DFT results

With r²SCAN, we obtain for InGa2AlSb4 (R3m) a volume of the conventional unit cell (hexagonal axes) of 1467 Å³, a number of formula units Z of 6 and a volume per atom of 30.57 Å³.
Calculations on rock-salt CsCl (Fm-3m) with GGA-PBE yield a volume of the conventional unit cell (8 atoms) of 353.2 Å³.
Calculations on magnesium aluminium oxide spinel (Fd-3m, no. 227) with LDA yield a volume of the conventional unit cell of 516.3 Å³ and a number of atoms in the cell of 56.
Calculations on Ca3MgN (Pm-3m) with GGA-PBEsol yield a volume of the conventional unit cell of 121.4 Å³ and a number of formula units Z of 1.
With r²SCAN, we obtain for TaLuSe4 (P2/c, no. 13) a volume of the conventional unit cell of 293.6 Å³ and a number of formula units Z of 2.
With SOGGA, we obtain for Zn3CuMgO5 (Imm2, no. 44) a volume of the conventional unit cell (Z = 2) of 233.5 Å³.
Calculations on Co2V2O7 (cobalt(II) pyrovanadate) (P2_1/c, no. 14) with r²SCAN+U yield a volume of the conventional unit cell of 515.2 Å³, a number of formula units Z of 4 and a volume per atom of 11.71 Å³.
With r²SCAN+rVV10, we obtain for La4GaTe3 (P2/c) a volume of the conventional unit cell of 536.0 Å³ and a number of atoms in the cell of 16.
With PET-OMat-S+D3(BJ) (machine-learned potential), we obtain for BiSnTe3 (R-3, no. 148) a volume of the conventional unit cell (hexagonal axes, 30 atoms) of 1024 Å³.
Calculations on Sn2RbAs2 (C2/m, no. 12) with r²SCAN+rVV10 yield a volume of the conventional unit cell of 291.5 Å³, a number of atoms in the cell of 10 and a volume per atom of 29.15 Å³.
With GGA-PBEsol, we obtain for LaBaNO (Pca2_1, no. 29) a volume of the conventional unit cell (16 atoms) of 365.8 Å³.
Calculations on HgSrF4 (P4/mmm, no. 123) with GGA-PBEsol yield a volume of the conventional unit cell (6 atoms) of 90.70 Å³ and a volume per atom of 15.12 Å³.
Calculations on Ge3C6O6N2H14 (P2_12_12, no. 18) with HSE06+D3 yield a volume of the conventional unit cell of 574.7 Å³ and a number of formula units Z of 2.
With PBE+U, we obtain for EuClI (Pnma) a volume of the conventional unit cell of 377.6 Å³, a number of formula units Z of 4 and a volume per atom of 31.47 Å³.
Calculations on CsBa2SnS4Cl (P21/c) with AM05 yield a volume of the conventional unit cell of 1116 Å³ and a number of formula units Z of 4.
Calculations on LiNbO3-type nickel titanium trioxide with GGA-PBEsol yield a volume of the conventional unit cell (hexagonal axes) of 293.4 Å³, a number of formula units Z of 6 and a volume per atom of 9.780 Å³.
With PW91, we obtain for In4As3P (P-43m, no. 215) a volume of the conventional unit cell of 228.9 Å³ and a number of formula units Z of 1.
Calculations on PtMo2Ta (Ama2, no. 40) with EAM (force field) yield a volume of the conventional unit cell of 265.5 Å³ and a number of atoms in the cell of 16.
With PET-OMat-S+D3(BJ) (machine-learned potential), we obtain for CaNa2OF2 (P4/mmm, no. 123) a volume of the conventional unit cell of 99.03 Å³ and a number of atoms in the cell of 6.
With r²SCAN+rVV10, we obtain for MoTi4 (I4/m, no. 87) a volume of the conventional unit cell of 166.6 Å³, a number of formula units Z of 2 and a volume per atom of 16.66 Å³.
With r²SCAN, we obtain for Sn2Ru4TaLu (P4/mmm, no. 123) a volume of the conventional unit cell (8 atoms) of 131.6 Å³.
Calculations on In2CuAgSe2Te2 (C2, no. 5) with r²SCAN yield a volume of the conventional unit cell of 465.9 Å³ and a number of formula units Z of 2.
Calculations on ZnC4H4S4 (C2) with PET-MAD-S 1.6 (machine-learned potential) yield a volume of the conventional unit cell of 434.1 Å³, a number of formula units Z of 2 and a volume per atom of 16.70 Å³.
Calculations on V3Zn2O8 (R-3m, no. 166) with r²SCAN+U yield a volume of the conventional unit cell (hexagonal axes) of 423.1 Å³ and a number of formula units Z of 3.